Simulation summary

According to r2SCAN, tetragonal Ba2Pd4InAs3 in No. 115 has a reflectance (450 nm) of 25 %, a reflectance (550 nm) of 52 %, a reflectance (633 nm) of 59 % and a reflectance (650 nm) of 59 %.
At the r2SCAN level, rhombohedral CaMg2Au2In2 in No. 166 shows a reflectance (450 nm) of 50 %, a reflectance (550 nm) of 44 %, a reflectance (633 nm) of 61 % and a reflectance (650 nm) of 64 %.
At the r2SCAN level, Sc3TiSn2C2 in P3m1 shows a reflectance (450 nm) of 44 %, a reflectance (550 nm) of 50 %, a reflectance (633 nm) of 55 % and a reflectance (650 nm) of 55 %.
According to r2SCAN, monoclinic Ni2Pt2Zn3 in No. 12 has a reflectance (450 nm) of 55 %, a reflectance (550 nm) of 60 %, a reflectance (633 nm) of 63 % and a reflectance (650 nm) of 63 %.
According to r2SCAN, monoclinic LaRh3Bi2 in No. 11 has a reflectance (450 nm) of 42 %, a reflectance (550 nm) of 44 %, a reflectance (633 nm) of 50 % and a reflectance (650 nm) of 51 %.
At the r2SCAN level, monoclinic Ta2Nb2C3 in No. 12 shows a reflectance (450 nm) of 52 %, a reflectance (550 nm) of 50 %, a reflectance (633 nm) of 51 % and a reflectance (650 nm) of 52 %.
According to r2SCAN, monoclinic PtAgZn4 in No. 12 has a reflectance (450 nm) of 56 %, a reflectance (550 nm) of 65 %, a reflectance (633 nm) of 67 % and a reflectance (650 nm) of 67 %.
According to r2SCAN, tetragonal SrCa2MgNi in No. 123 has a reflectance (450 nm) of 55 %, a reflectance (550 nm) of 55 %, a reflectance (633 nm) of 59 % and a reflectance (650 nm) of 59 %.
At the r2SCAN level, monoclinic Sc3AsOS in No. 11 shows a reflectance (450 nm) of 25 %, a reflectance (550 nm) of 26 %, a reflectance (633 nm) of 25 % and a reflectance (650 nm) of 26 %.
According to r2SCAN, hexagonal HfPdGe in No. 189 has a reflectance (450 nm) of 47 %, a reflectance (550 nm) of 47 %, a reflectance (633 nm) of 45 % and a reflectance (650 nm) of 45 %.
According to r2SCAN, trigonal YMgCo2Ge2 in No. 164 has a reflectance (450 nm) of 36 %, a reflectance (550 nm) of 42 %, a reflectance (633 nm) of 48 % and a reflectance (650 nm) of 49 %.
At the r2SCAN level, tetragonal ZrTi2Ga5 in No. 139 shows a reflectance (450 nm) of 54 %, a reflectance (550 nm) of 53 %, a reflectance (633 nm) of 54 % and a reflectance (650 nm) of 54 %.
At the r2SCAN level, monoclinic Cu3Au7 in No. 12 shows a reflectance (450 nm) of 46 %, a reflectance (550 nm) of 60 %, a reflectance (633 nm) of 71 % and a reflectance (650 nm) of 74 %.
According to r2SCAN, hexagonal NbVB4 in No. 191 has a reflectance (450 nm) of 49 %, a reflectance (550 nm) of 58 %, a reflectance (633 nm) of 68 % and a reflectance (650 nm) of 70 %.
At the r2SCAN level, monoclinic Sr2Ni2Zn in No. 15 shows a reflectance (450 nm) of 47 %, a reflectance (550 nm) of 53 %, a reflectance (633 nm) of 57 % and a reflectance (650 nm) of 57 %.
At the r2SCAN level, orthorhombic ordered Hf0.5Zr0.5AsS in No. 44 shows a reflectance (450 nm) of 42 %, a reflectance (550 nm) of 45 %, a reflectance (633 nm) of 44 % and a reflectance (650 nm) of 42 %.
According to r2SCAN, tetragonal CrMnCo2 in No. 123 has a reflectance (450 nm) of 63 %, a reflectance (550 nm) of 63 %, a reflectance (633 nm) of 60 % and a reflectance (650 nm) of 60 %.
At the r2SCAN level, Cu3Au-type NbIr3 shows a reflectance (450 nm) of 64 %, a reflectance (550 nm) of 61 %, a reflectance (633 nm) of 61 % and a reflectance (650 nm) of 61 %.
At the r2SCAN level, orthorhombic TiTaN in No. 62 shows a reflectance (450 nm) of 50 %, a reflectance (550 nm) of 53 %, a reflectance (633 nm) of 54 % and a reflectance (650 nm) of 54 %.
At the r2SCAN level, tetragonal Y2RuIr3Ga4 in No. 115 shows a reflectance (450 nm) of 57 %, a reflectance (550 nm) of 56 %, a reflectance (633 nm) of 58 % and a reflectance (650 nm) of 58 %.
According to r2SCAN, AlB2-type yttrium diboride in No. 191 has a reflectance (450 nm) of 30 %, a reflectance (550 nm) of 34 %, a reflectance (633 nm) of 36 % and a reflectance (650 nm) of 36 %.
According to r2SCAN, Ti2RhPt in P4/mmm has a reflectance (450 nm) of 50 %, a reflectance (550 nm) of 53 %, a reflectance (633 nm) of 58 % and a reflectance (650 nm) of 59 %.
At the r2SCAN level, La2Pd2Si3 in Cmcm shows a reflectance (450 nm) of 48 %, a reflectance (550 nm) of 48 %, a reflectance (633 nm) of 48 % and a reflectance (650 nm) of 48 %.
According to r2SCAN, orthorhombic Ni3Cu3Zn2 in No. 47 has a reflectance (450 nm) of 59 %, a reflectance (550 nm) of 58 %, a reflectance (633 nm) of 62 % and a reflectance (650 nm) of 63 %.
At the r2SCAN level, trigonal Sc3P2Te in No. 164 shows a reflectance (450 nm) of 38 %, a reflectance (550 nm) of 34 %, a reflectance (633 nm) of 31 % and a reflectance (650 nm) of 31 %.
At the r2SCAN level, tetragonal CeRuPO in No. 129 shows a reflectance (450 nm) of 35 %, a reflectance (550 nm) of 38 %, a reflectance (633 nm) of 40 % and a reflectance (650 nm) of 41 %.
According to r2SCAN, Ti4SnC2P in P-6m2 has a reflectance (450 nm) of 44 %, a reflectance (550 nm) of 47 %, a reflectance (633 nm) of 53 % and a reflectance (650 nm) of 54 %.
At the r2SCAN level, cubic YScZn4 in No. 216 shows a reflectance (450 nm) of 35 %, a reflectance (550 nm) of 58 %, a reflectance (633 nm) of 64 % and a reflectance (650 nm) of 65 %.
At the r2SCAN level, tetragonal Ag9Ga2Sn in No. 123 shows a reflectance (450 nm) of 55 %, a reflectance (550 nm) of 86 %, a reflectance (633 nm) of 90 % and a reflectance (650 nm) of 90 %.
According to r2SCAN, Pd2AuIn in Pmma has a reflectance (450 nm) of 52 %, a reflectance (550 nm) of 58 %, a reflectance (633 nm) of 57 % and a reflectance (650 nm) of 58 %.
At the r2SCAN level, orthorhombic Sr6PdAg5 in No. 65 shows a reflectance (450 nm) of 49 %, a reflectance (550 nm) of 52 %, a reflectance (633 nm) of 45 % and a reflectance (650 nm) of 44 %.
At the r2SCAN level, orthorhombic ordered Ba0.5Sr0.5Sn0.5Ge0.5 in No. 38 shows a reflectance (450 nm) of 45 %, a reflectance (550 nm) of 42 %, a reflectance (633 nm) of 43 % and a reflectance (650 nm) of 42 %.